Simulation summary

## K₄RuO₄ (I4/m)
DFT-r2SCAN results
mean spins with what they induce (Ru): 2 μB

## BaPtBi (P6₃/mmc)
DFT-r2SCAN results
mean spins with what they induce (Pt): 0.25 μB

## Fr₂MnF₅ (P4/mmm)
r2SCAN+U results
mean spins with what they induce (Mn): 4 μB

## PdZrF₆ (Fm-3m)
DFT-r2SCAN results
mean spins with what they induce (Pd): 2 μB

## Rb₃NaIrO₄ (C2/c)
DFT-r2SCAN results
mean spins with what they induce (Ir): 3 μB

## MnNbMoO₆ (P4₂nm)
r2SCAN+U results
mean spins with what they induce (Mn): 5 μB
mean spins with what they induce (Mo): 1 μB

## RbNaOsCl6 (C2)
r2SCAN+rVV10 results
mean spins with what they induce (Os): 2 μB

## Sr₂NiF₆ (P4₂/mnm)
r2SCAN+U results
mean spins with what they induce (Ni): 2 μB

## YScAs (I4/mmm)
DFT-r2SCAN results
mean spins with what they induce (Sc): 1.29 μB

## AgCrF4 (Pmna)
r2SCAN+U results
mean spins with what they induce (Cr): 3 μB

## MoCr₂Ir₅ (Fmm2)
DFT-r2SCAN results
mean spins with what they induce (Cr): 1.96 μB

## ordered ScIn₀.₅Al₀.₅ (P4/mmm)
DFT-r2SCAN results
mean spins with what they induce (Sc): 0.42 μB

## Sr₂CuRuO₆ (I4/m)
DFT-r2SCAN results
mean spins with what they induce (Cu): 1.04 μB
mean spins with what they induce (Ru): 2.03 μB

## Ba₂YWO₆ (P4₂/m)
r2SCAN+U results
mean spins with what they induce (W): 1 μB

## Zr₄MnRu₃ (P4/mmm)
DFT-r2SCAN results
mean spins with what they induce (Mn): 2.03 μB

## CaFeF₅ (C2/c)
r2SCAN+U results
mean spins with what they induce (Fe): 5 μB

## Li₇OsO₆ (P1)
DFT-r2SCAN results
mean spins with what they induce (Os): 3 μB

## K2FeP2O7 (P-421m)
r2SCAN+U results
mean spins with what they induce (Fe): 4 μB

## KLiCoO₃ (Cmcm)
DFT-r2SCAN results
mean spins with what they induce (Co): 2.9 μB

## NaNi(SO₄)₂ (P-3)
r2SCAN+U results
mean spins with what they induce (Ni): 1 μB

## TlAg₂MoCl₈ (P-1)
r2SCAN+U+rVV10 results
mean spins with what they induce (Mo): 3 μB

## FrMnAs (P4/nmm)
DFT-r2SCAN results
mean spins with what they induce (Mn): 4.65 μB

## MgFeSnF₆ (C2)
r2SCAN+U results
mean spins with what they induce (Fe): 4 μB

## K₂MnCl₂F₂ (I4/mmm)
r2SCAN+U results
mean spins with what they induce (Mn): 5 μB

## Ba2MnTeSe2 (Pnma)
DFT-r2SCAN results
mean spins with what they induce (Mn): 4.92 μB

## Li3Ca2OsO6 (C2/m)
DFT-r2SCAN results
mean spins with what they induce (Os): 3 μB